With DFT (r2SCAN), we obtain for Ca2NI(0001) surface in P63/mmc, #194 (outermost layer half a layer of I, subsurface Ca) an E_surf of 0.35 J m⁻².

With r2SCAN+rVV10, we obtain for BaSm2S4(001) surface in Pnma, #62 (outermost layer S, subsurface S and Ba) an E_surf of 0.76 J m⁻².

With DFT (r2SCAN), we obtain for TiTaZnC(11-20) surface in R3m, #160 (slab thickness = 7.7 Å) an E_surf of 2.36 J m⁻².

Calculations on Al4PAs2Sb(100) surface in I-42m, #121 (slab thickness = 14.4 Å) with r2SCAN+rVV10 (remark: doubtful: it includes the strain energy of another functional's geometry) yield an E_surf of 1.30 J m⁻².

Calculations on V4NiGa(010) surface in Cmmm, #65 (slab thickness = 6.2 Å) with DFT (r2SCAN) yield an E_surf of 3.53 J m⁻².

Calculations on Zr3B4Se(0001) surface in P-6m2, #187 with DFT (r2SCAN) yield an E_surf of 1.32 J m⁻².

Calculations on the (0001) surface of Pb3Bi2Te2Se4 in R-3m with r2SCAN+rVV10 yield an E_surf of 0.15 J m⁻².

Calculations on the (20-21) surface of Co3GaGe2 in P6/mmm with DFT (r2SCAN) yield an E_surf of 1.67 J m⁻².

Calculations on Fe3Si(110) surface in Fm-3m, #225 with DFT (r2SCAN) yield an E_surf of 2.13 J m⁻².

Calculations on NbGe(210) surface in P213, #198 with DFT (r2SCAN) yield an E_surf of 1.87 J m⁻².

With PET-MAD-S 1.6 (machine-learned potential), we obtain for γ-CuI(110) surface in F-43m, #216 (slab thickness = 8.4 Å) an E_surf of 0.16 J m⁻².

With DFT (r2SCAN), we obtain for the (101) surface of La2Y2Sn2O in I4/mmm (ending in half a plane of YO over La) an E_surf of 1.06 J m⁻².

Calculations on the (310) surface of Nb3In in Pm-3n with DFT (r2SCAN) yield an E_surf of 2.03 J m⁻².

Calculations on MoGa2(151) surface in Cmcm, #63 with DFT (r2SCAN) yield an E_surf of 1.90 J m⁻².

Calculations on Cs2PoCl2Br4(101) surface in I4/mmm, #139 (slab thickness = 12.5 Å) with hybrid DFT (HSE06) yield an E_surf of 0.04 J m⁻².

Calculations on Y3NiGe2(101) surface in Pnma, #62 (ISPIN = 1) with DFT (PBEsol) yield an E_surf of 1.12 J m⁻².